{"formula": "ReVB2", "sg": "Amm2", "xc": "AM05", "volume of the conventional unit cell [Å³]": 74.35, "number of formula units Z": 2}
{"formula": "LaPdSi", "sg": "P6_3/mmc", "xc": "r2SCAN+rVV10+SOC", "volume of the conventional unit cell (6 atoms) [Å³]": 133.8, "volume per atom [Å³]": 22.29}
{"formula": "CuScS2", "sg": "P3m1", "xc": "r2SCAN+rVV10", "volume of the conventional unit cell (Z = 1) [Å³]": 71.64}
{"formula": "HfGeSe", "sg": "P4/nmm", "xc": "r²SCAN", "volume of the conventional unit cell [Å³]": 113.0, "number of atoms in the cell": 6}